Simulation summary

Crystal & Method & Remark & Computed energy gap excluding band tails [eV] \\
\hline
SiAsTeSe glass (atomic ratio Si:As:Te:Se = 9:16:30:45) & HSE06 & a learned potential made the glass & 1.862 \\